crystal & symmetry & case & theory & remark & result \\
\hline
Na2SrP4O12 & P4/nbm & at 600 K & DFT (r2SCAN) & - & median phonon mean free path for heat conduction 2.8 nm; median group speed of heat-conducting phonon modes 2.6 km s⁻¹; median lifetime of heat-carrying phonons 1.2 ps \\
Cs$_3$I$_9$Zr$_2$ & P6$_3$/mmc, no. 194 & - & r2SCAN+rVV10 & - & Cs 5p electron count per atom (filled states) 6.0; occupied Cs 5p band center relative to the valence band maximum -9.17 eV; Zr 4d electron count per atom (filled states) 2.9; I 5p electron count per atom (filled states) 5.4; occupied I 5p band center relative to the valence band maximum -3.19 eV \\
AuBaSe$_3$Y & P2$_1$/m, no. 11 & - & r2SCAN+rVV10 & - & average volume per atom 27.3 Å^3/atom \\
Ca$_3$Cu$_2$Zn$_7$ & R$\bar{3}$m, no. 166 & - & DFT (r2SCAN) & - & mean Bader charge on calcium atoms 1.32 e; mean Bader charge on copper atoms -0.39 e; mean Bader charge on zinc atoms -0.46 e \\
Ca$_2$GaMnSe$_5$ & Cmc2$_1$, no. 36 & - & DFT (r2SCAN) & - & J$_s$ 0.22 T; spin polarization at the Fermi level 100 % \\
MoGe2 & Pnma & - & DFT (r2SCAN) & - & G-modulus 125 GPa; Young's modulus (Y) 301 GPa \\
IrO$_8$Pt$_3$ & P6$_3$mc, no. 186 & - & DFT (r2SCAN) & - & hull distance 120 meV/atom; atomization energy per atom 4.49 eV/atom; D$_{calc}$ 10.47 g/cm3; ΔH$_f$ (incl. SOC) -0.615 eV/atom; cohesive energy with SOC 4.33 eV/atom \\
PdO2F2 & P-1 & - & PBEsol+DMFT & - & largest paramagnetic-state d-shell local moment at long times 0.000 μ_B; largest unscreened (instantaneous) d-shell local moment 1.157 μ_B \\
BiMgO$_6$Sb & P4$_2$nm, no. 102 & - & DFT (r2SCAN) & - & magnetic moment per atom 0.00 μB/atom \\
BaBiSn$_2$ & Cmcm, no. 63 & - & r2SCAN+rVV10 & - & incompressibility 34 GPa \\
Y4GaGeTe2 & P2/m & - & r2SCAN+rVV10 & - & absolute value of eQV_zz/h at the germanium nucleus 15.5 MHz; highest-frequency Ge NQR line 2.57 MHz \\
CInMnMo & P$\bar{3}$m1, no. 164 & - & DFT (r2SCAN) & - & Mo 4d electron count per atom (filled states) 5.2; occupied Mo 4d band centre relative to E$_F$ -3.38 eV; Mn 3d electron count per atom (filled states) 5.6; occupied Mn 3d band centre relative to E$_F$ -2.87 eV; In 5s electron count per atom (filled states) 1.1; occupied In 5s band centre relative to E$_F$ -6.46 eV \\
ZrIr3 on Ge(111) & - & - & DFT (r2SCAN) & - & γ$_{int}$ 0.76 J m⁻² \\
TaCuAg2Te4 & P-42m, no. 111 & temperature: 300 & DFT (r2SCAN) & - & maximum directional lattice thermal conductivity at 300 K from the Boltzmann transport equation with r2SCAN 3.18 W/m-K; isotopically pure average lattice thermal conductivity at 300 K (r2SCAN, BTE) 2.65 W/m-K; four-phonon (4ph) share of scattering among the phonons responsible for heat transport at 300 K from the Peierls–Boltzmann equation in r2SCAN 16.5 %; phonon mean free path at 50% cumulative lattice thermal conductivity at 300 K (BTE, r2SCAN) 117.8 nm; lattice thermal conductivity κ$_a$ at 300 K from r2SCAN BTE calculations 2.36 W/m-K; r2SCAN lattice thermal conductivity κ$_L$ in the b direction at 300 K from the phonon Boltzmann equation 2.36 W/m-K \\
Ce$_2$LiSe$_6$Tl$_3$ & C2/m, no. 12 & - & r2SCAN+rVV10 & - & mean Bader charge on lithium atoms 0.91 e; mean Bader charge on thallium atoms 0.56 e; mean Bader charge on cerium atoms 1.83 e; mean Bader charge on selenium atoms -1.04 e \\
BaCoO$_7$P$_2$ & P$\bar{1}$, no. 2 & - & r2SCAN+U & without LO-TO splitting & highest optical phonon frequency at Γ 1217 cm⁻¹ \\